r²SCAN+rVV10 run on TiAl(101)/Al-terminated Ti3AlC2(0001) interface finished: separation work = 3.11 J m-2, metal–substrate work of adhesion W_a (not exceeding 2σ_metal) = 3.11 J m-2, Young's contact angle = 58.6 degrees, interlayer distance at the interface = 2.35 angstrom
r²SCAN+rVV10 run on Cr(110)/Al-terminated Ti2AlN(0001) interface finished: separation work = 3.60 J m-2, metal–substrate work of adhesion W_a (not exceeding 2σ_metal) = 3.60 J m-2, Young's contact angle = 81.4 degrees, interlayer distance at the interface = 2.20 angstrom
r²SCAN+rVV10 run on Pt(001)/YTaO4(010) interface (remark: this method failed a lab check: a work of adhesion's change between two substrates) finished: separation work = 0.85 J m-2, metal–substrate work of adhesion W_a (not exceeding 2σ_metal) = 0.85 J m-2, Young's contact angle = 131 degrees
r²SCAN+rVV10 run on Fm-3m Cu(100) on R-3 CaSnF6(11-20) (remark: this method failed a lab check: work of separation) finished: ideal work of separation (W_sep) = 0.502 J m-2
r²SCAN+rVV10 run on Pnma Ni2Si(101) on Pnma GeS(100) (remark: this method failed a lab check: work of separation) finished: ideal work of separation (W_sep) = 1.50 J m-2
r²SCAN+rVV10 run on Ibam Ba2ZnAs2(010) on Pm-3m Ca3SnO(110), fit 2 finished: ideal work of separation (W_sep) = 0.758 J m-2, shortest nearest-neighbour distance across the interface = 2.84 angstrom, interface dipole potential step ΔV = -0.276 eV
r²SCAN+rVV10 run on hexagonal TiB2(10-11)/rhombohedral CaMgC2O6(21-34) (remark: this method failed a lab check: work of separation) finished: ideal work of separation (W_sep) = 0.85 J m-2
r²SCAN+rVV10 run on AgMg(110) on Ni2Si(101) (Co2Si structure) finished: separation work = 2.51 J m-2, metal–substrate work of adhesion W_a (not exceeding 2σ_metal) = 2.18 J m-2, Young's contact angle = 0 degrees, interlayer distance at the interface = 1.88 angstrom